Computed values

Crystal; Symmetry; Theory; Result
MnNi4Ga; C2/m; r²SCAN; "elastic constant (C11) 278 GPa; elastic constant (C12) 170 GPa; elastic constant (C13) 99.8 GPa; elastic constant (C22) 230 GPa; elastic constant (C23) 159 GPa; elastic constant (C33) 281 GPa"
La2ScRh4As3; P-4m2; r²SCAN; "elastic constant (C11) 189 GPa; elastic constant (C12) 97.0 GPa; elastic constant (C13) 111 GPa; elastic constant (C33) 182 GPa; elastic constant (C44) 32.8 GPa; elastic constant (C66) 77.0 GPa"
CaPtGeSi; Cmcm; r²SCAN; "elastic constant (C11) 135 GPa; elastic constant (C12) 67.6 GPa; elastic constant (C13) 54.3 GPa; elastic constant (C22) 174 GPa; elastic constant (C23) 96.5 GPa; elastic constant (C33) 142 GPa"
La5Mo4O16; P1; r2SCAN+U; "elastic constant (C44) 56.3 GPa; elastic constant (C55) 63.6 GPa; elastic constant (C66) 78.7 GPa; elastic constant (C14) 1.9 GPa; elastic constant (C15) 13.5 GPa; elastic constant (C16) -5.9 GPa"
Zr3Ni4As4; Pm; r²SCAN; elastic constant (C46) -1.0 GPa
La(H2PO2)3·H2O; P-1; r2SCAN+rVV10; "elastic constant (C45) -2.5 GPa; elastic constant (C46) 0.2 GPa; elastic constant (C56) 0.1 GPa"
thorite (ThSiO4); -; r²SCAN; "elastic constant (C11) 315 GPa; elastic constant (C12) 48.6 GPa; elastic constant (C13) 126 GPa; elastic constant (C33) 402 GPa; elastic constant (C44) 63.8 GPa; elastic constant (C66) 15.4 GPa"
Fe3AuN; Pm-3m; r²SCAN; "elastic constant (C11) 344 GPa; elastic constant (C12) 128 GPa; elastic constant (C44) 76.9 GPa"
Sr2AuScO6; Fm-3m; r²SCAN; "elastic constant (C11) 314 GPa; elastic constant (C12) 80.3 GPa; elastic constant (C44) 75.4 GPa"
Bi3(Se2O5)(SeO3)3F; P2_1; r²SCAN; "elastic constant (C11) 68.9 GPa; elastic constant (C12) 19.2 GPa; elastic constant (C13) 20.7 GPa; elastic constant (C22) 56.5 GPa; elastic constant (C23) 15.5 GPa; elastic constant (C33) 45.3 GPa"
PaOBr3; C2/m; r2SCAN+rVV10; "elastic constant (C11) 24.6 GPa; elastic constant (C12) 6.0 GPa; elastic constant (C13) 9.8 GPa; elastic constant (C22) 98.0 GPa; elastic constant (C23) 10.3 GPa; elastic constant (C33) 27.7 GPa"
SrLaCu3; Cmcm; r²SCAN; "elastic constant (C11) 58.5 GPa; elastic constant (C12) 23.2 GPa; elastic constant (C13) 22.9 GPa; elastic constant (C22) 28.9 GPa; elastic constant (C23) 28.1 GPa; elastic constant (C33) 59.6 GPa"
C12H12Cl2CoN2; P-1; r2SCAN+rVV10; "elastic constant (C45) -2.7 GPa; elastic constant (C46) 0.2 GPa; elastic constant (C56) -0.2 GPa"
Cu3Au-type ZrIr3; -; r²SCAN; "elastic constant (C11) 441 GPa; elastic constant (C12) 215 GPa; elastic constant (C44) 214 GPa"
AgMg3(CO3)4; C2; r2SCAN and HSE06; "elastic constant (C44) 37.7 GPa; elastic constant (C55) 64.6 GPa; elastic constant (C66) 75.0 GPa; elastic constant (C15) -21.4 GPa; elastic constant (C25) -12.7 GPa; elastic constant (C35) -40.5 GPa"
Sc4RuRh3; Pmmm; r²SCAN; "elastic constant (C11) 266 GPa; elastic constant (C12) 93.3 GPa; elastic constant (C13) 94.2 GPa; elastic constant (C22) 239 GPa; elastic constant (C23) 123 GPa; elastic constant (C33) 239 GPa"
W3Al8; C2/m; r²SCAN; "elastic constant (C44) 139 GPa; elastic constant (C55) 124 GPa; elastic constant (C66) 142 GPa; elastic constant (C15) 4.3 GPa; elastic constant (C25) -15.7 GPa; elastic constant (C35) -10.5 GPa"
FeAlF6; R-3; r2SCAN+U; "elastic constant (C11) 88.6 GPa; elastic constant (C12) -31.9 GPa; elastic constant (C13) 30.8 GPa; elastic constant (C33) 140 GPa; elastic constant (C44) 71.4 GPa; elastic constant (C14) -31.3 GPa"
La6Ru2RhAu; R3; r²SCAN; "elastic constant (C11) 58.1 GPa; elastic constant (C12) 33.4 GPa; elastic constant (C13) 28.0 GPa; elastic constant (C44) 18.4 GPa; elastic constant (C14) -1.0 GPa"
Cu3Fe4(PO4)6; P-1; r2SCAN+U; "elastic constant (C24) 21.9 GPa; elastic constant (C25) -3.5 GPa; elastic constant (C26) -5.1 GPa; elastic constant (C34) -4.3 GPa; elastic constant (C35) -13.9 GPa; elastic constant (C36) 10.2 GPa"
Ba6RhAu; C2/m; r2SCAN+rVV10; "elastic constant (C44) 5.2 GPa; elastic constant (C55) 11.1 GPa; elastic constant (C66) 6.1 GPa; elastic constant (C15) -2.5 GPa; elastic constant (C25) 0.3 GPa; elastic constant (C35) -0.8 GPa"
SrLaPd2Ge4; Amm2; r²SCAN; "elastic constant (C44) 39.2 GPa; elastic constant (C55) 46.6 GPa; elastic constant (C66) 34.1 GPa"
FePd4Cu4; I4/mmm; r²SCAN; "elastic constant (C11) 286 GPa; elastic constant (C12) 95.9 GPa; elastic constant (C13) 143 GPa; elastic constant (C33) 226 GPa; elastic constant (C44) 82.0 GPa; elastic constant (C66) 27.5 GPa"
Li4P2O8·4H2O; P2_1/c; r²SCAN; elastic constant (C46) -1.4 GPa